Calculated properties

| formula | space group | system | theory | remark | surface energy [J/m²] |
|---|---|---|---|---|---|
| orthorhombic CuMoO4 (copper molybdate) | No. 63 | (1 0 0) facet, film 8.4 angstroms in thickness | PBEsol | - | 1.2 |
| cubic lithium copper telluride (LiCuTe) | No. 216 | (1 1 0) facet | r2SCAN+rVV10 | - | 0.7 |
| tetragonal rubidium potassium magnesium hydride (RbKMgH4) | No. 107 | (1 0 0) facet, film 10.1 angstroms in thickness | r²SCAN | - | 0.4 |
| trigonal radium cadmium phosphide (RaCd2P2) | No. 164 | (11-20) facet, film 11.0 angstroms in thickness | HSE06 | - | 0.6 |
| Pd2Au2AgCu2 | C2/m | (001) surface, 5.9 Å film | r2SCAN+SOC | - | 1.5 |
| tetragonal Hf-Rh-Cu compound Hf3RhCu2 | No. 123 | (1 0 1) facet, film 9.2 angstroms in thickness | PBEsol | - | 2.2 |
| 8H-barium manganite | - | (10-11) facet | r2SCAN+U | may be polar | 1.1 |
| rhombohedral strontium gallium germanide (Sr4Ga8Ge15) | No. 146 | (0001) facet | r2SCAN+rVV10 | may be polar | 1.0 |
| trigonal BaAg2MgV2O8 | No. 147 | (11-20) facet, top layer a half-occupied layer of O, then a half-occupied layer of O and O | r²SCAN | - | 0.8 |
| hexagonal ordered Zr0.25Ti0.75 | No. 194 | (21-31) facet | r²SCAN | - | 2.1 |
| orthorhombic lanthanum nickel germanide (La3Ni2Ge2) | No. 71 | (0 0 1) facet, spin polarisation off | r²SCAN | - | 0.6 |
| trigonal niobium chromium arsenide (NbCrAs2) | No. 164 | (01-12) facet | r²SCAN | - | 1.1 |
| rhombohedral Co-Ni-Cu compound Co3NiCu3 | No. 160 | (11-20) facet, film 4.9 angstroms in thickness | r²SCAN | - | 2.2 |
| tetragonal titanium niobium carbide (TiNbC2) | No. 123 | (1 1 0) facet, film 4.4 angstroms in thickness | PBEsol | - | 1.9 |
| tetragonal cerium vanadium oxide (CeV4O12) | No. 142 | (0 0 1) facet | r²SCAN | - | 0.6 |
| Ti2V5C4N3 | R-3m | (01-12) surface | r²SCAN | - | 2.4 |
| rhombohedral cadmium indium sulfide (Cd3In2S6) | No. 146 | (11-20) facet | r2SCAN+rVV10 | - | 0.5 |
| SrLa5Al8Th2O24 | P-4m2 | (100) surface | r²SCAN | - | 1.4 |
| Pd2Be17 | P-6m2 | (10-10) surface | r²SCAN | - | 1.8 |
| o-hafnium oxide | No. 29 | (1 0 0) facet | r²SCAN | - | 1.7 |
| trigonal barium disilicide | No. 164 | (10-11) facet, film 11.6 angstroms in thickness | LDA | doubtful: it includes the strain energy of another functional's geometry | 0.7 |
| rhombohedral nickel aluminum oxide (Ni3AlO6) | No. 146 | (01-12) facet | r²SCAN | - | 1.3 |
| Ba8Ga3 | C2/m | (100) surface | r2SCAN+rVV10 | - | 0.5 |
| orthorhombic yttrium nickel boride (Y2Ni3B6) | No. 65 | (0 1 0) facet, film 8.6 angstroms in thickness | LDA | doubtful: it includes the strain energy of another functional's geometry | 3.1 |
| As4S5 | P21/m | (10-2) surface | r2SCAN+rVV10 | - | 0.2 |
| trigonal scandium aluminum nitride (ScAl5N6) | No. 157 | (10-10) facet, film 9.6 angstroms in thickness | LDA | doubtful: it includes the strain energy of another functional's geometry | 2.6 |
| L12 MnPt3 | Pm-3m | (111) surface, ending in MnPt3 over MnPt3 | r²SCAN | - | 1.8 |
| D03 triiron silicide | - | (3 3 1) facet | r²SCAN | - | 2.3 |
| tetragonal barium lanthanum oxide (BaLaO) | No. 129 | (1 0 1) facet, top layer La, then O | r2SCAN+rVV10 | - | 0.6 |
| orthorhombic KSrPS4 | No. 62 | (2 1 0) facet, top layer K, then S | r2SCAN+rVV10 | - | 0.3 |
| rhombohedral AsF5 (arsenic pentafluoride) | No. 155 | (11-23) facet | r2SCAN+rVV10 | - | 0.1 |
| monoclinic ordered In0.2Ga0.8As | No. 8 | (0 1 0) facet, film 8.1 angstroms in thickness | HSE06 | - | 0.6 |